Simulation summary

With r2SCAN+rVV10 with HSE06 band edges, we obtain for Rh(111) on ZrO2(110) (polar orthorhombic hafnia structure) a Schottky barrier height for electrons of 2.66 eV.
With r²SCAN, we obtain for tetragonal BaZrO2 in No. 123 a total magnetic moment per atom of 0.00 μB/atom.